MoWN2 (P-6)
functional: GGA-PBE
cell volume: 132.3 Å³
number of formula units Z: 3